DFT results

Q: What does r²SCAN+U+rVV10 give for Ag2PbNiCl8 (space group P2/m)?
A: The sizes of spin moments (with spin-orbit coupling, Ag) is 0.24 μB and the sizes of spin moments (with spin-orbit coupling, Ni) is 1.65 μB.

Task: estimate the r²SCAN+rVV10 result for NaTl4Np3S8 (space group R-3m, no. 166).
Answer: sizes of spin moments (with spin-orbit coupling, Np) 3.03 μB and net spin moment (with spin-orbit coupling) 9.58 μB per formula unit

Task: estimate the r²SCAN+U result for Ag3Ni2PtO6 (space group C2/m, no. 12).
Answer: sizes of spin moments (with spin-orbit coupling, Ni) 1.57 μB and net spin moment (with spin-orbit coupling) 3.02 μB per formula unit

Task: estimate the r²SCAN+rVV10 result for CrHfTe4 (space group P2/m).
Answer: sizes of spin moments (with spin-orbit coupling, Cr) 3.05 μB and net spin moment (with spin-orbit coupling) 2.79 μB per formula unit